Computed values

formula, symmetry, case, theory, result
rubidium neodymium tetraphosphate, C2/c, 300 K, r2SCAN meta-GGA, lattice thermal conductivity along the a axis 1.4 W/m·K; κ_lat (b axis) 1.3 W/m·K; lattice thermal conductivity along the c axis 1.2 W/m·K
Na2GeS3, P21/c, 300 K, r2SCAN meta-GGA, lattice thermal conductivity κL 1.0 W/m·K; lattice thermal conductivity without isotope scattering 1.0 W/m·K; polycrystalline lattice thermal conductivity (100 nm grain size) 0.83 W/m·K; phonon thermal diffusivity Dph 0.63 mm²/s; volumetric specific heat at constant volume 1.61 MJ/(m³ K); heat-capacity-weighted anharmonic linewidth-to-frequency ratio in percent 6.0
InGaWO6, P-31c, 600 K, r2SCAN meta-GGA, lattice thermal conductivity along the a axis 3.5 W/m·K; κ_lat (b axis) 3.5 W/m·K; lattice thermal conductivity along the c axis 3.1 W/m·K
BiIn2Se4, P4/nnc, 600 K, r²SCAN+rVV10, lattice thermal conductivity κL 0.94 W/m·K; lattice thermal conductivity without isotope scattering 0.94 W/m·K; polycrystalline lattice thermal conductivity (100 nm grain size) 0.74 W/m·K; phonon thermal diffusivity Dph 0.69 mm²/s; volumetric specific heat at constant volume 1.37 MJ/(m³ K); heat-capacity-weighted anharmonic linewidth-to-frequency ratio in percent 4.3
Ba2FeO3F, P4/nmm, 300 K, r²SCAN+U, lattice thermal conductivity κL 4.1 W/m·K; lattice thermal conductivity without isotope scattering 4.1 W/m·K; polycrystalline lattice thermal conductivity (100 nm grain size) 3.0 W/m·K; phonon thermal diffusivity Dph 1.8 mm²/s; volumetric specific heat at constant volume 2.27 MJ/(m³ K); heat-capacity-weighted anharmonic linewidth-to-frequency ratio in percent 3.0
CuScTe2, R3m, 300 K, r²SCAN+rVV10, lattice thermal conductivity along the a axis 5.4 W/m·K; κ_lat (b axis) 5.4 W/m·K; lattice thermal conductivity along the c axis 3.6 W/m·K
Ba2MgBiSb, Cmc21, 300 K, r²SCAN+rVV10, lattice thermal conductivity κL 1.6 W/m·K; lattice thermal conductivity without isotope scattering 1.6 W/m·K; polycrystalline lattice thermal conductivity (100 nm grain size) 1.1 W/m·K; phonon thermal diffusivity Dph 1.5 mm²/s; volumetric specific heat at constant volume 1.04 MJ/(m³ K); heat-capacity-weighted anharmonic linewidth-to-frequency ratio in percent 1.7
Ba2PbO3, P-1, 300 K, r2SCAN meta-GGA, lattice thermal conductivity κL 1.8 W/m·K; lattice thermal conductivity without isotope scattering 1.8 W/m·K; polycrystalline lattice thermal conductivity (100 nm grain size) 1.4 W/m·K; phonon thermal diffusivity Dph 1.1 mm²/s; volumetric specific heat at constant volume 1.67 MJ/(m³ K); heat-capacity-weighted anharmonic linewidth-to-frequency ratio in percent 4.5
BiAlTeO6, P312, 600 K, r2SCAN meta-GGA, lattice thermal conductivity along the a axis 3.8 W/m·K; κ_lat (b axis) 3.8 W/m·K; lattice thermal conductivity along the c axis 2.8 W/m·K
Ca4BiNTe, Cmcm, 600 K, r²SCAN+rVV10, lattice thermal conductivity κL 1.7 W/m·K; lattice thermal conductivity without isotope scattering 1.7 W/m·K; polycrystalline lattice thermal conductivity (100 nm grain size) 1.3 W/m·K; phonon thermal diffusivity Dph 1.1 mm²/s; volumetric specific heat at constant volume 1.55 MJ/(m³ K); heat-capacity-weighted anharmonic linewidth-to-frequency ratio in percent 5.1
Sr3CuIrO6, C2/c, 300 K, r2SCAN meta-GGA, lattice thermal conductivity along the a axis 5.2 W/m·K; κ_lat (b axis) 3.7 W/m·K; lattice thermal conductivity along the c axis 5.3 W/m·K
KYS2, R-3m, at 600 K, r²SCAN+rVV10, lattice thermal conductivity κL 2.7 W/m·K; lattice thermal conductivity without isotope scattering 2.7 W/m·K; polycrystalline lattice thermal conductivity (100 nm grain size) 2.3 W/m·K; phonon thermal diffusivity Dph 1.7 mm²/s; volumetric specific heat at constant volume 1.60 MJ/(m³ K); heat-capacity-weighted anharmonic linewidth-to-frequency ratio in percent 2.8
La3CdAlS7, P63, 300 K, r2SCAN meta-GGA, lattice thermal conductivity κL 1.7 W/m·K; lattice thermal conductivity without isotope scattering 1.7 W/m·K; polycrystalline lattice thermal conductivity (100 nm grain size) 1.1 W/m·K; phonon thermal diffusivity Dph 1.0 mm²/s; volumetric specific heat at constant volume 1.61 MJ/(m³ K); heat-capacity-weighted anharmonic linewidth-to-frequency ratio in percent 2.8
Ca2ZnP2, Cmc21, 300 K, r2SCAN meta-GGA, lattice thermal conductivity κL 2.9 W/m·K; lattice thermal conductivity without isotope scattering 3.0 W/m·K; polycrystalline lattice thermal conductivity (100 nm grain size) 2.1 W/m·K; phonon thermal diffusivity Dph 1.7 mm²/s; volumetric specific heat at constant volume 1.74 MJ/(m³ K); heat-capacity-weighted anharmonic linewidth-to-frequency ratio in percent 2.0
La4SiO8, Pnma, 600 K, r2SCAN meta-GGA, lattice thermal conductivity along the a axis 1.1 W/m·K; κ_lat (b axis) 1.5 W/m·K; lattice thermal conductivity along the c axis 1.7 W/m·K
NiFeO3, R3, 300 K, r²SCAN+U, lattice thermal conductivity κL 12 W/m·K; lattice thermal conductivity without isotope scattering 12 W/m·K; polycrystalline lattice thermal conductivity (100 nm grain size) 7.3 W/m·K; phonon thermal diffusivity Dph 3.6 mm²/s; volumetric specific heat at constant volume 3.28 MJ/(m³ K); heat-capacity-weighted anharmonic linewidth-to-frequency ratio in percent 1.4